First-principles data

When zincblende CdS (F-43m) is calculated with DFT-HSE06, the unit cell volume (Z = 4) is 204.0 Å³.
When NaCl-type PSc is calculated with PET-OMat-S (machine-learned potential), the unit cell volume (Z = 4) is 150.6 Å³ and the volume per atom is 18.83 Å³.